First-principles data

ZrAg₂CaF₈ (space group #82) | DFT-r2SCAN (remark: signs depend on the cell's orientation) | d31 (SHG) -0.56 pm/V | d14 (SHG) -0.04 pm/V
carborundum (space group #156) | DFT-r2SCAN (remark: signs depend on the cell's orientation) | d33 (SHG) 9.45 pm/V | d31 (SHG) -5.52 pm/V | d22 (SHG) -4.77 pm/V
Ga₄CaSrO₈ (space group #44) | DFT-r2SCAN (remark: signs depend on the cell's orientation) | d33 (SHG) -1.50 pm/V | d32 (SHG) 0.90 pm/V | d31 (SHG) 0.47 pm/V
Cd₃MgTe₄ (space group #38) | DFT-r2SCAN (remark: signs depend on the cell's orientation) | d31 (SHG) 45.4 pm/V | d32 (SHG) -43.1 pm/V | d33 (SHG) -1.14 pm/V
SrTeSe2 (space group Pmn21) | DFT-r2SCAN (remark: signs depend on the cell's orientation) | d33 (SHG) 186 pm/V | d31 (SHG) 156 pm/V | d32 (SHG) -0.15 pm/V
GaCuCl₄ (space group #112) | DFT-r2SCAN (remark: signs depend on the cell's orientation) | d14 (SHG) -0.28 pm/V
NbSrAsO₆ (space group #149) | DFT-r2SCAN (remark: signs depend on the cell's orientation) | d22 (SHG) 3.59 pm/V
Ba₃GeO₅ (space group #160) | DFT-r2SCAN (remark: signs depend on the cell's orientation) | d22 (SHG) -1.76 pm/V | d33 (SHG) 1.46 pm/V | d31 (SHG) -0.96 pm/V